Ca4BiTe2Br (I4/mmm, no. 139); DFT (LDA); calculated VBM–CBM gap: 1.06 eV
PbSnTe2 (P4/mmm); DFT-HSE06; calculated VBM–CBM gap: 0.36 eV